Calculated properties

ScV$_3$O$_6$ [R3]
functional: PET-OMat-S (machine-learned potential)
unit-cell volume (hexagonal axes): 330.7 Å³
number of formula units Z: 3

ScRuC$_2$ [P4/nmm]
functional: PET-OMat-S (machine-learned potential)
volume of the unit cell (8 atoms): 93.97 Å³

LiAuH$_2$S$_2$ [Pm]
functional: DFT-PBEsol
cell volume: 92.57 Å³
number of atoms in the cell: 6

Mg$_2$BeZnSe$_4$ [I$\bar{4}$2m]
functional: DFT-PBEsol
volume of the conventional unit cell (16 atoms): 361.7 Å³
volume per atom: 22.61 Å³

Cd(VO)2(PO4)2 [P21/c]
functional: r2SCAN+U
cell volume: 709.2 Å³
number of atoms in the cell: 60
volume per atom: 11.82 Å³

Be$_3$PdS$_4$ [P4$_2$/mmc]
functional: DFT-r2SCAN
unit cell volume (Z = 2): 248.0 Å³

AgBiPCl [R3m]
functional: rev-vdW-DF2
unit cell volume (hexagonal axes): 282.4 Å³
number of formula units Z: 3

Hf2NiP [P21/m]
functional: DFT-r2SCAN
volume of the conventional unit cell (Z = 2): 128.6 Å³

Ru5Ir [P-6m2]
functional: DFT (LDA)
unit cell volume (6 atoms): 79.55 Å³

GdB [Cmcm]
functional: DFT-r2SCAN
cell volume V: 152.9 Å³
number of formula units Z: 4

WTi$_2$SiC$_4$ [Pm]
functional: DFT-HSE06
unit cell volume (Z = 2): 195.3 Å³

paramontroseite VO2 [Pnma]
functional: DFT-HSE06
volume of the conventional unit cell: 128.8 Å³
number of formula units Z: 4